## SrCo2Ti2O8 (strontium cobalt titanium oxide) (space group R-3, #148)
PBE+U results
magnetic moment: 0.00 μB per formula unit